Simulation summary

At the r2SCAN level, the (010) surface of Cu2ZnSiS4 (Pc) shows a surface energy of 0.4 J/m2.
At the HSE06+SOC level, YRh3Si2 (P6/mmm) shows a undoped conductivity over relaxation time (a, 300 K) of 180 ×10¹⁸ per Ω m s, a undoped conductivity over relaxation time (a, 600 K) of 180 ×10¹⁸ per Ω m s, a undoped conductivity over relaxation time (a, 900 K) of 190 ×10¹⁸ per Ω m s, a undoped conductivity over relaxation time (c, 300 K) of 1500 ×10¹⁸ per Ω m s, a undoped conductivity over relaxation time (c, 600 K) of 1500 ×10¹⁸ per Ω m s and a undoped conductivity over relaxation time (c, 900 K) of 1500 ×10¹⁸ per Ω m s.